Computed values

the Sr-Pd-Ga compound Sr3Pd4Ga4 (#217) was studied in r²SCAN, where its Sr-4d N(E_F) per eV per Sr atom equals 0.22, its Pd-4d N(E_F) per eV per Pd atom equals 0.11, its Ga-4s N(E_F) per eV per Ga atom equals 0.046 and its Ga-4p N(E_F) per eV per Ga atom equals 0.30.